DFT results

Rb2CuVS4 in Fddd, at 300 K
functional: r2SCAN+rVV10
lattice contribution to the thermal conductivity: 1.2 W/(m·K)
isotopically pure lattice thermal conductivity: 1.2 W/(m·K)
phonon thermal conductivity for a grain size of 100 nm: 1.1 W/(m·K)
lattice thermal diffusivity αL: 0.85 mm²/s
volumetric specific heat at constant volume: 1.45 MJ/(m³ K)
heat-capacity-weighted anharmonic phonon linewidth as a percentage of frequency: 2.9

stillwellite-type CaBPO5
functional: r2SCAN
pressure derivative of the band gap: 33.2 meV/GPa
calculated derivative of the band gap with respect to ln V: -3.56 eV
calculated hydrostatic deformation potential of the lowest direct gap (dE/d ln V): -3.56 eV
bulk modulus: 107 GPa

Y3Au4Al2 in Amm2
functional: r2SCAN
incompressibility: 103 GPa

Ni(NO3)2 in Pa-3
functional: r2SCAN+U
shear modulus μ: 18.6 GPa
Young's modulus E: 50.2 GPa
Poisson ratio: 0.35
density ρ: 2.98 g/cc
bulk modulus: 54.9 GPa
elastic anisotropy (universal index): 1.4

cubic LaRu2 (110)/cubic Si (110) stack, lattice match 2
functional: r2SCAN+rVV10
remark: this method failed a lab check: work of separation
work of separation per unit area: 3.98 J m-2

YRuGe in I4/mmm
functional: r2SCAN
elastic stiffness C11: 194 GPa
elastic stiffness C12: 37.0 GPa
elastic stiffness C13: 57.5 GPa
elastic stiffness C33: 152 GPa
elastic stiffness C44: 44.5 GPa
elastic stiffness C66: 106 GPa

Zr2FeZn in P4/mmm
functional: r2SCAN
EFG Vzz (Zr): 1.01 ×10²¹ V/m²
Zr-site field-gradient asymmetry parameter: 0.00
magnitude of e²qQ/h at the Zr site: 4.28 MHz
highest NQR transition frequency for Zr: 1.28 MHz
EFG Vzz (Fe): 0.29 ×10²¹ V/m²
Fe-site field-gradient asymmetry parameter: 0.00

In2AlN3 in Cmc2_1
functional: HSE06
calculated band gap Eg: 1.78 eV